{"formula": "SnGe", "sg": "P63/mmc", "xc": "GFN1-xTB (tight binding)", "conventional cell volume [Å³]": 85.59, "number of formula units Z": 2}
{"formula": "K2HgO2", "sg": "I4/mmm", "xc": "DFT-r2SCAN", "conventional cell volume [Å³]": 212.2, "number of atoms in the cell": 10}
{"formula": "HfTi2Cr2N5", "sg": "R3m", "xc": "DFT-PBEsol", "conventional cell volume (hexagonal axes, 30 atoms) [Å³]": 281.0}
{"formula": "MoRh2Al3", "sg": "P4/mmm", "xc": "DFT-r2SCAN", "conventional cell volume (Z = 1) [Å³]": 83.05}
{"formula": "chalcopyrite CuGaS2", "sg": "I-42d", "xc": "DFT-HSE06", "conventional cell volume (Z = 4) [Å³]": 302.5}
{"formula": "MgZnF4", "sg": "Cmmm", "xc": "SevenNet-l3i5 (machine-learned potential)", "conventional cell volume (12 atoms) [Å³]": 141.2, "volume per atom [Å³]": 11.77}
{"formula": "MgCd2ZnTe4", "sg": "R3m", "xc": "DFT-r2SCAN", "conventional cell volume (hexagonal axes) [Å³]": 796.7, "number of formula units Z": 3}
{"formula": "CoNi3Ge2Si2", "sg": "Pm", "xc": "PET-OMat-S (machine-learned potential)", "conventional cell volume (Z = 1) [Å³]": 102.1, "volume per atom [Å³]": 12.76}
{"formula": "AgAuSc2O4", "sg": "R-3m", "xc": "r2SCAN+rVV10", "conventional cell volume (hexagonal axes) [Å³]": 327.4, "number of atoms in the cell": 24}
{"formula": "GeSi3C6", "sg": "R3m", "xc": "rev-vdW-DF2", "conventional cell volume (hexagonal axes) [Å³]": 305.0, "number of formula units Z": 3}
{"formula": "AgLu2AsSe2", "sg": "I-4m2", "xc": "optB88-vdW", "conventional cell volume [Å³]": 365.9, "number of atoms in the cell": 12}
{"formula": "rock-salt BaS", "sg": "Fm-3m", "xc": "MACE-MPA-0 (a learned potential that was trained on PBE), at its own relaxed structure and not DFT's", "conventional cell volume (Z = 4) [Å³]": 269.8, "volume per atom [Å³]": 33.73}
{"formula": "AgZn2O(BO3)", "sg": "P21/c", "xc": "HSEsol", "conventional cell volume [Å³]": 433.9, "number of formula units Z": 4}
{"formula": "SrCa2O3", "sg": "Immm", "xc": "DFT-r2SCAN", "conventional cell volume (Z = 2) [Å³]": 179.2}
{"formula": "Sn5Ge10Si", "sg": "P3m1", "xc": "DFT-PBEsol", "conventional cell volume (16 atoms) [Å³]": 418.5, "volume per atom [Å³]": 26.16}
{"formula": "In4SnS8", "sg": "R3m", "xc": "HSEsol", "conventional cell volume (hexagonal axes, 39 atoms) [Å³]": 897.0}
{"formula": "Pb2ZnF6", "sg": "I4/mmm", "xc": "PBE0", "conventional cell volume [Å³]": 253.4, "number of formula units Z": 2}
{"formula": "HgSiTe", "sg": "Pmn21", "xc": "DFT-PBEsol", "conventional cell volume [Å³]": 151.9, "number of formula units Z": 2}
{"formula": "RbVCl6", "sg": "C2/m", "xc": "DFT-HSE06", "conventional cell volume (16 atoms) [Å³]": 508.0, "volume per atom [Å³]": 31.75}
{"formula": "1T-PtSe2", "sg": "P-3m1", "xc": "optB86b-vdW", "conventional cell volume [Å³]": 61.77, "number of formula units Z": 1, "volume per atom [Å³]": 20.59}
{"formula": "MgCu2ZnGa2", "sg": "P-3m1", "xc": "r2SCAN+SOC", "conventional cell volume [Å³]": 89.06, "number of formula units Z": 1, "volume per atom [Å³]": 14.84}
{"formula": "CuInSe2", "sg": "P-4m2", "xc": "DFT-r2SCAN", "conventional cell volume (Z = 1) [Å³]": 98.35, "volume per atom [Å³]": 24.59}
{"formula": "BaSrIn4P4", "sg": "P2/m", "xc": "DFT-PBEsol", "conventional cell volume [Å³]": 265.5, "number of atoms in the cell": 10, "volume per atom [Å³]": 26.55}
{"formula": "YCo4Sn6", "sg": "I-42m", "xc": "DFT-PBEsol", "conventional cell volume [Å³]": 405.3, "number of formula units Z": 2}